Calculated properties

Crystal, Space group, Method, Result
InGaAlBN4, I-4, PET-MAD-S 1.6 (machine-learned potential), conventional cell volume 166.1 Å³; number of formula units Z 2
Si3As2O9, #217, r²SCAN+rVV10, cell volume 714.0 Å³; number of atoms in the cell 56